Formula & Theory & Increase in donor bond length Δr [pm] \\
\hline
SiH2ClSH···NH2(SiH3) & B3LYP-D3(BJ) & 1.56 \\